First-principles data

r2SCAN+rVV10 gives Cs2Cu2PaSe4 (space group C2/m) a per-atom electron population of the occupied Cs(5p) states of 6.0, a DOS-weighted average of E − E_VBM over occupied Cs 5p states of -9.85 eV, a per-atom electron population of the occupied Cu(3d) states of 9.8, a DOS-weighted average of E − E_VBM over occupied Cu 3d states of -2.46 eV, a per-atom electron population of the occupied Pa(6d) states of 2.5 and a per-atom electron population of the occupied Pa(5f) states of 1.9.
DFT (r2SCAN) gives Na5NdW4O16 (space group I41/a) a per-atom electron population of the occupied Nd(5d) states of 1.1, a DOS-weighted average of E − E_VBM over occupied Nd 5d states of -2.76 eV, a per-atom electron population of the occupied W(5d) states of 3.2, a DOS-weighted average of E − E_VBM over occupied W 5d states of -3.37 eV, a per-atom electron population of the occupied O(2p) states of 4.9 and a DOS-weighted average of E − E_VBM over occupied O 2p states of -1.77 eV.
r2SCAN+rVV10 predicts that Cs2AgGaCl6 (space group Fm-3m) has a per-atom electron population of the occupied Cs(5p) states of 6.0, a DOS-weighted average of E − E_VBM over occupied Cs 5p states of -6.47 eV, a per-atom electron population of the occupied Ag(4d) states of 9.9, a DOS-weighted average of E − E_VBM over occupied Ag 4d states of -1.88 eV, a per-atom electron population of the occupied Ga(4s) states of 0.9 and a DOS-weighted average of E − E_VBM over occupied Ga 4s states of -7.74 eV.
DFT (r2SCAN) gives tetragonal strontium gallium tantalate (Sr₂GaTaO₆) (space group I4/m) a per-atom electron population of the occupied Ga(4s) states of 0.5, a DOS-weighted average of E − E_VBM over occupied Ga 4s states of -6.21 eV, a per-atom electron population of the occupied Ga(4p) states of 0.7, a DOS-weighted average of E − E_VBM over occupied Ga 4p states of -3.95 eV, a per-atom electron population of the occupied Ta(5d) states of 2.4 and a DOS-weighted average of E − E_VBM over occupied Ta 5d states of -3.57 eV.